{"formula": "K3Li2NbF9", "sg": "P-3m1", "xc": "r2SCAN", "magnetic moment [Bohr magnetons per atom]": 0.07}
{"formula": "LiCe2HO3", "sg": "Immm", "xc": "r2SCAN", "magnetic moment [Bohr magnetons per atom]": 0.29}
{"formula": "K3PuSe4", "sg": "P2/c", "xc": "r2SCAN+rVV10", "magnetic moment [Bohr magnetons per atom]": 0.00}
{"formula": "chalcopyrite BeGeAs2", "xc": "r2SCAN", "magnetic moment [Bohr magnetons per atom]": 0.00}